PET-OMAD-S (machine-learned potential) run on AlCuNi in Imm2, No. 44 finished: isotropic shear modulus μ (Hill approximation) = 55.65 GPa, Hill Young's modulus EH = 148.8 GPa, polycrystalline Poisson's ratio ν (Hill average) = 0.337, longitudinal sound velocity vl (polycrystalline) = 5.668 km s⁻¹, transverse sound velocity vt of the polycrystalline aggregate = 2.809 km s⁻¹, Debye temperature ΘD from the average sound velocity = 413.4 K
PET-OMAD-S (machine-learned potential) run on ZnAl2Se4 (zinc aluminum selenide) in I-4, No. 82 finished: isotropic shear modulus μ (Hill approximation) = 26.74 GPa, Hill Young's modulus EH = 65.96 GPa, c11 = 61.10 GPa, c12 = 27.67 GPa, c13 = 31.43 GPa, c33 = 68.85 GPa
r²SCAN run on cubic K3Bi in Fm-3m finished: isotropic shear modulus μ (Hill approximation) = 7.90 GPa, Hill Young's modulus EH = 19.94 GPa, c11 = 17.72 GPa, c12 = 12.15 GPa, c44 = 15.36 GPa
GGA-PBE run on hexagonal cadmium telluride finished: isotropic shear modulus μ (Hill approximation) = 12.93 GPa, Hill Young's modulus EH = 34.53 GPa, c11 = 53.15 GPa, c12 = 28.25 GPa, c13 = 22.46 GPa [experiment: CdTe (F-43m): shear modulus = 14 GPa (polycrystal, 298 K), Young's modulus = 38.4 GPa]